DFT results

NbTi2Ge6 (C222, No. 21) by PBEsol+DMFT → linear specific heat coefficient γ 7.848 mJ/(mol K²)
Mg2Ba2As2O (P63/mmc, No. 194) by r2SCAN+rVV10 → isochoric heat capacity C_V at T = 50 K 53.2 J/(mol K), isochoric heat capacity C_V at T = 100 K 102.9 J/(mol K), isochoric heat capacity C_V at T = 200 K 144.9 J/(mol K), isochoric heat capacity C_V at T = 298 K 159.6 J/(mol K), isochoric heat capacity C_V at T = 600 K 170.1 J/(mol K), isochoric heat capacity C_V at T = 1000 K 172.9 J/(mol K)